First-principles data

According to DFT-r2SCAN, Ga2SeSTe (space group Cc) has a conventional cell volume of 551.4 Å³ and a number of formula units Z of 4.
According to r²SCAN+U, cobalt manganite (space group I41/amd) has a unit-cell volume of 305.2 Å³ and a number of formula units Z of 4.
According to MACE-MPA-0 (machine-learned potential), La2FeP2Se (space group P-6m2) has a cell volume V of 187.6 Å³ and a number of formula units Z of 1.
At the PBE+D3 level, ytterbium monoarsenide (space group Fm-3m) shows a unit-cell volume (8 atoms) of 186.4 Å³ and a volume per atom of 23.30 Å³.
At the PET-OMAD-S (machine-learned potential) level, CaRh2S6 (space group P-31m) shows a unit cell volume (Z = 1) of 163.2 Å³.
At the SevenNet-l3i5 (machine-learned potential) level, NiTi (space group Pnma) shows a cell volume of 109.8 Å³ and a number of atoms in the cell of 8.
At the DFT-PBE level, CdZn2TeSe2 (space group P3m1) shows a unit cell volume (6 atoms) of 165.8 Å³.
According to DFT-PBEsol, La2CrCoO6 (space group R-3) (remark: doubtful) has a cell volume V (hexagonal axes, 30 atoms) of 332.2 Å³.